Computed values

2H-CuInO2 (#194) / DFT-PBEsol / S_298.15: 98.72 J/(mol K)
Y2Th2SbAs3 (R-3m) / PBEsol, quasi-harmonic to first order, at constant pressure / isobaric heat capacity Cp at 300 K (PBEsol): 196.8 J/(mol K)